DFT-r2SCAN predicts that LiNb3O8 (lithium triniobate) [Cm] has a C44 of 35.5 GPa, a C55 of 30.7 GPa, a C66 of 39.9 GPa, a C15 of -6.3 GPa, a C25 of -11.4 GPa and a C35 of 6.9 GPa.